DFT results

HfTiO4 [P-1], interstitial Hf | r2SCAN with HSE06 band edges (remark: further charges may be stable) | number of singly occupied orbitals in the +4 charge state 0.00 | number of singly occupied orbitals in the +3 charge state 1